| crystal | space group | case | method | result | expt. |
|---|---|---|---|---|---|
| Mn2Ti | P63/mmc | - | DFT (r2SCAN) | D_calc 6.16 g/cm³; decomposition energy (negative if stable) -46 meV per atom; cohesive energy (E_coh) 3.85 eV/atom; density of states at the Fermi level 0.56 per eV per atom | - |
| IrFeTi2Sb2 | R3m | - | DFT (r2SCAN) | D_calc 8.76 g/cm³; decomposition energy (negative if stable) 35 meV per atom; cohesive energy (E_coh) 5.00 eV/atom; density of states at the Fermi level 0.39 per eV per atom | - |
| TaPbO4 | C2/c | - | r2SCAN+rVV10 | D_calc 9.43 g/cm³; decomposition energy (negative if stable) 34 meV per atom; cohesive energy (E_coh) 6.14 eV/atom | - |
| WCS | Pmmn | - | r2SCAN+rVV10 | D_calc 7.80 g/cm³; cohesive energy (E_coh) 6.20 eV/atom; density of states at the Fermi level 0.036 per eV per atom | - |
| Sn7Co14Zr13Te6 | R3 | - | DFT (r2SCAN) | D_calc 8.16 g/cm³; decomposition energy (negative if stable) -13 meV per atom; cohesive energy (E_coh) 5.02 eV/atom | - |
| Bi2Lu2K2F | I4/mmm | - | DFT (r2SCAN) | D_calc 6.74 g/cm³; decomposition energy (negative if stable) 82 meV per atom; cohesive energy (E_coh) 3.57 eV/atom; density of states at the Fermi level 0.39 per eV per atom | - |
| CuK4O2I2 | Ibam | - | DFT (r2SCAN) | D_calc 3.12 g/cm³; decomposition energy (negative if stable) 60 meV per atom; cohesive energy (E_coh) 3.10 eV/atom | - |
| TaNaRb2S4 | C2 | - | r2SCAN+rVV10 | D_calc 3.36 g/cm³; decomposition energy (negative if stable) 72 meV per atom; cohesive energy (E_coh) 4.31 eV/atom | - |
| InKCs4Te4 | I-4 | - | r2SCAN+rVV10 | D_calc 4.02 g/cm³; cohesive energy (E_coh) 2.78 eV/atom | - |
| Sn2NaO2F5 | C2/m | - | r2SCAN+rVV10 | D_calc 3.95 g/cm³; decomposition energy (negative if stable) 86 meV per atom; cohesive energy (E_coh) 4.32 eV/atom | - |
| CrCo2LiO4 | P1 | - | r2SCAN+U | D_calc 5.44 g/cm³; decomposition energy (negative if stable) 30 meV per atom | - |
| Pb(SCN)Cl | Pnma | - | r2SCAN+rVV10 | D_calc 4.88 g/cm³; decomposition energy (negative if stable) 173 meV per atom; cohesive energy (E_coh) 4.41 eV/atom | - |
| Pb2SrAs2 | R-3m | - | r2SCAN+rVV10 | D_calc 7.22 g/cm³; cohesive energy (E_coh) 3.54 eV/atom; density of states at the Fermi level 0.003 per eV per atom | - |
| Mn3Ni4LaO12 | Im-3 | - | DFT (r2SCAN) | D_calc 6.27 g/cm³; decomposition energy (negative if stable) 122 meV per atom; cohesive energy (E_coh) 5.13 eV/atom; density of states at the Fermi level 0.11 per eV per atom | - |
| Li3LaO | Cmcm | - | DFT (r2SCAN) | D_calc 2.55 g/cm³; cohesive energy (E_coh) 3.47 eV/atom; density of states at the Fermi level 0.402 per eV per atom | - |
| Ru4Ta5Y | P4/mmm | ISPIN = 1 | DFT (r2SCAN) | D_calc 13.54 g/cm³; cohesive energy (E_coh) 7.29 eV/atom; density of states at the Fermi level 0.83 per eV per atom | - |
| Ni2Te3 | P63/mmc | - | DFT (r2SCAN) | D_calc 7.60 g/cm³; decomposition energy (negative if stable) 25 meV per atom; cohesive energy (E_coh) 3.42 eV/atom; density of states at the Fermi level 0.57 per eV per atom | NiTe1.5 (alloy): density 7.87 g/cm³ (powder, X-ray density) |
| NiMn2B2O6 | Pnnm | - | r2SCAN+U | D_calc 4.26 g/cm³ | - |
| rock-salt SrS | Fm-3m | +3.6% biaxial strain in the (001) plane | DFT-PBEsol | D_calc 3.521 g/cm³; mean NN distance 2.953 Å; shortest S–X distance (X in the first shell) 2.953 Å; longest S bond length in the first coordination shell 3.092 Å; strain perpendicular to the (001) plane -1.046 % | unstrained SrS (Fm-3m): density 3.643 g/cm³ |
| Ta5Ba3N10 | Cm | - | DFT-PBE | D_calc 8.74 g/cm³; decomposition energy (negative if stable) 36 meV per atom; cohesive energy (E_coh) 6.54 eV/atom; density of states at the Fermi level 0.34 per eV per atom | - |
| BaAuSi | Immm | - | DFT (r2SCAN) | D_calc 7.27 g/cm³; cohesive energy (E_coh) 4.05 eV/atom; density of states at the Fermi level 0.508 per eV per atom | - |
| cubic BAs | F-43m | +1.5% biaxial strain in the (001) plane | DFT-PBEsol | D_calc 5.109 g/cm³; mean NN distance 2.084 Å; shortest B–X distance (X in the first shell) 2.084 Å; longest B bond length in the first coordination shell 2.084 Å; strain perpendicular to the (001) plane -0.793 % | unstrained BAs (zincblende, F-43m): density 5.22 g/cm³ (300 K) |
| Li3PS4 | Pmc21 | - | DFT (r2SCAN) | D_calc 1.91 g/cm³; decomposition energy (negative if stable) 6 meV per atom; cohesive energy (E_coh) 3.57 eV/atom | - |
| MnAgAs | P-62m | - | DFT (r2SCAN) | D_calc 7.44 g/cm³; cohesive energy (E_coh) 3.12 eV/atom; density of states at the Fermi level 0.194 per eV per atom | - |